Task: estimate the r2SCAN+U result for monoclinic Ba2Mn(OH)6 (space group No. 14).
Answer: bulk modulus 44 GPa

Q: What does MACE-MPA-0 (machine-learned potential) give for rhombohedral KIrSe2 (space group No. 166)?
A: The bulk modulus is 62 GPa.

Q: What does G0W0 from r2SCAN, with spin-orbit coupling where it matters, at 300 K give for orthorhombic Ag2CdGeSe4 (space group No. 33)?
A: The density-of-states mass of the electrons by G0W0 is 0.11 mₑ.

Task: estimate the hybrid DFT (HSE06) result for an O-on-As substitution (O_As) in monoclinic ordered CdSnAs0.5P1.5 (space group No. 5) (remark: further charges may be stable).
Answer: transition level above valence band (+1/-1) 0.87 eV and transition level below conduction band (+1/-1) 0.10 eV